Be3H4ClF (P1) was studied in HSE06, where its unit cell volume equals 112.4 Å³ and its number of formula units Z equals 1.

Within PET-OMat-S (machine-learned potential), PtGe2 (No. 139) is found to have a unit cell volume of 104.3 Å³ and a number of atoms in the cell of 6.

BeGa2Te2 (No. 141) was studied in r2SCAN+rVV10, where its unit cell volume (20 atoms) equals 511.6 Å³.

CaCu2As2 (No. 164) was studied in GGA-PBEsol, where its unit cell volume (Z = 1) equals 93.05 Å³.

NbMo2C3 (No. 190) was studied in GGA-PBEsol, where its unit cell volume equals 126.3 Å³ and its number of formula units Z equals 2.

Within r²SCAN, HfTiNiSi2 (No. 119) is found to have a unit cell volume of 152.2 Å³, a number of atoms in the cell of 10 and a volume per atom of 15.22 Å³.

BiAs2Te3 (P-3m1) was studied in rev-vdW-DF2, where its unit cell volume equals 350.7 Å³, its number of atoms in the cell equals 12 and its volume per atom equals 29.23 Å³.

HfNbCN (P4/mmm) was studied in BEEF-vdW, where its unit cell volume (Z = 1) equals 46.17 Å³.

Within r²SCAN, InGaAsSb (No. 25) is found to have a unit cell volume of 114.9 Å³, a number of formula units Z of 1 and a volume per atom of 28.71 Å³.

Within r²SCAN, Fe3PdAs4 (Pm) is found to have a unit cell volume of 119.9 Å³, a number of atoms in the cell of 8 and a volume per atom of 14.99 Å³.

Within r²SCAN, Gd9Ti6NbO28 (R-3m) is found to have a unit cell volume (hexagonal axes, 132 atoms) of 1641 Å³ and a volume per atom of 12.43 Å³.

Within optB88-vdW, Ti2S3Se (P3m1) is found to have a unit cell volume of 123.1 Å³, a number of atoms in the cell of 6 and a volume per atom of 20.52 Å³.